Calculated properties

* BaAgGe (Imm2): isotropic Eliashberg theory in r²SCAN superconducting temperature by isotropic Eliashberg theory in r2SCAN, with any correction for spin-orbit coupling 0.0 K
* Al2B3 (R-3m), spin-orbit: if heavy: isotropic Eliashberg theory in r²SCAN superconducting temperature by isotropic Eliashberg theory in r2SCAN, with any correction for spin-orbit coupling 4.3 K